Computed values

At the r²SCAN level, FeHf₅ (space group C2/m) shows a smallest first-neighbour distance of iron of 2.553 Å and a longest center-to-vertex distance in the Fe coordination polyhedron of 2.553 Å.